{"compound": "Ga2NAs", "space_group": "R3m", "method": "PET-MAD-S 1.6 (machine-learned potential)", "volume of the conventional unit cell (hexagonal axes, Z = 3) [Å³]": 200.6}
{"compound": "B3As2N", "space_group": "P3m1, #156", "method": "PET-OMat-S (machine-learned potential)", "volume of the conventional unit cell (Z = 1) [Å³]": 68.41}
{"compound": "Cd3HgS2Te2", "space_group": "R3m, #160", "method": "r²SCAN+rVV10", "volume of the conventional unit cell (hexagonal axes) [Å³]": 711.8, "number of atoms in the cell": 24}
{"compound": "PdHg2Zn", "space_group": "Pmm2", "method": "PET-OMat-S (machine-learned potential)", "volume of the conventional unit cell [Å³]": 75.77, "number of formula units Z": 1}
{"compound": "Ti3WN6", "space_group": "C2/m, #12", "method": "r²SCAN", "volume of the conventional unit cell [Å³]": 2208, "number of formula units Z": 16}
{"compound": "C12H16ZnN2S8", "space_group": "C2/m, #12", "method": "rVV10", "volume of the conventional unit cell [Å³]": 1029, "number of atoms in the cell": 78, "volume per atom [Å³]": 13.20}
{"compound": "AlB2-type zirconium boride", "method": "GGA-PBEsol", "volume of the conventional unit cell [Å³]": 30.23, "number of formula units Z": 1}
{"compound": "ZrWMoO7", "space_group": "P1, #1", "method": "r²SCAN+rVV10", "volume of the conventional unit cell [Å³]": 947.2, "number of formula units Z": 8}
{"compound": "monoclinic aluminium molybdate", "method": "PBE+U", "volume of the conventional unit cell [Å³]": 2161, "number of atoms in the cell": 136}
{"compound": "SrCoRhO6", "space_group": "P1, #1", "method": "r²SCAN+U", "volume of the conventional unit cell (9 atoms) [Å³]": 117.1}
{"compound": "Sr2PtAuGa12", "space_group": "I4/mmm, #139", "method": "r²SCAN", "volume of the conventional unit cell [Å³]": 631.6, "number of formula units Z": 2}
{"compound": "W3VC4", "space_group": "Cmm2, #35", "method": "HSE", "volume of the conventional unit cell [Å³]": 159.7, "number of atoms in the cell": 16}
{"compound": "Li2PbZnO4", "space_group": "I-4m2, #119", "method": "r²SCAN+rVV10", "volume of the conventional unit cell [Å³]": 165.3, "number of atoms in the cell": 16, "volume per atom [Å³]": 10.33}
{"compound": "NaMo2O4", "space_group": "P-1, #2", "method": "r²SCAN+U", "volume of the conventional unit cell [Å³]": 95.13, "number of formula units Z": 1}
{"compound": "Be3Zn5As4I4", "space_group": "P1, #1", "method": "r²SCAN+rVV10", "volume of the conventional unit cell (Z = 1) [Å³]": 394.9}
{"compound": "AgSb2Te3Cl", "space_group": "P21/m", "method": "r²SCAN+rVV10", "volume of the conventional unit cell (Z = 2) [Å³]": 405.0}